Simulation summary

Formula; Space group; Functional; Optical dielectric constant (real part, 633 nm); Imaginary part of the dielectric function at 633 nm
Y₂Cu₂Ge₃; Cmcm, #63; r2SCAN; 8.5; 19